{"formula": "La4IrAsS2", "sg": "P2/m", "xc": "r2SCAN+rVV10", "La 5d projected DOS at the Fermi level (states/eV per La atom)": 1.07, "La 4f projected DOS at the Fermi level (states/eV per La atom)": 0.094, "Ir 5d projected DOS at the Fermi level (states/eV per Ir atom)": 0.28, "As 4s projected DOS at the Fermi level (states/eV per As atom)": 0.001, "As 4p projected DOS at the Fermi level (states/eV per As atom)": 0.11, "S 3p projected DOS at the Fermi level (states/eV per S atom)": 0.060}
{"formula": "La2SbSe5", "sg": "Pbam", "xc": "r2SCAN+rVV10", "La 5d projected DOS at the Fermi level (states/eV per La atom)": 0.047, "La 4f projected DOS at the Fermi level (states/eV per La atom)": 0.044, "Sb 5s projected DOS at the Fermi level (states/eV per Sb atom)": 0.24, "Sb 5p projected DOS at the Fermi level (states/eV per Sb atom)": 0.043, "Se 4p projected DOS at the Fermi level (states/eV per Se atom)": 0.33}
{"formula": "Zr4Co7Ga6", "sg": "Im-3m", "xc": "r2SCAN meta-GGA", "Zr 4d projected DOS at the Fermi level (states/eV per Zr atom)": 0.56, "Co 3d projected DOS at the Fermi level (states/eV per Co atom)": 0.63, "Ga 4s projected DOS at the Fermi level (states/eV per Ga atom)": 0.018, "Ga 4p projected DOS at the Fermi level (states/eV per Ga atom)": 0.31}
{"formula": "In3Ti4Zn2", "sg": "C2/m", "xc": "r2SCAN meta-GGA", "Ti 3d projected DOS at the Fermi level (states/eV per Ti atom)": 0.69, "Zn 3d projected DOS at the Fermi level (states/eV per Zn atom)": 0.011, "In 5s projected DOS at the Fermi level (states/eV per In atom)": 0.017, "In 5p projected DOS at the Fermi level (states/eV per In atom)": 0.17}
{"formula": "Ir4MgZn2Zr", "sg": "P4/mmm", "xc": "r2SCAN meta-GGA", "Zr 4d projected DOS at the Fermi level (states/eV per Zr atom)": 0.28, "Ir 5d projected DOS at the Fermi level (states/eV per Ir atom)": 0.36, "Zn 3d projected DOS at the Fermi level (states/eV per Zn atom)": 0.013}
{"formula": "Ir3Pt", "sg": "P4/mmm", "xc": "r2SCAN meta-GGA", "Ir 5d projected DOS at the Fermi level (states/eV per Ir atom)": 0.97, "Pt 5d projected DOS at the Fermi level (states/eV per Pt atom)": 0.90}
{"formula": "Co2RhTe6", "sg": "C2/m", "xc": "r2SCAN meta-GGA", "Co 3d projected DOS at the Fermi level (states/eV per Co atom)": 0.39, "Rh 4d projected DOS at the Fermi level (states/eV per Rh atom)": 0.38, "Te 5s projected DOS at the Fermi level (states/eV per Te atom)": 0.028, "Te 5p projected DOS at the Fermi level (states/eV per Te atom)": 0.14}
{"formula": "BeRbSe3Ti", "sg": "P21/m", "xc": "r2SCAN+rVV10", "Ti 3d projected DOS at the Fermi level (states/eV per Ti atom)": 0.82, "Se 4p projected DOS at the Fermi level (states/eV per Se atom)": 0.044}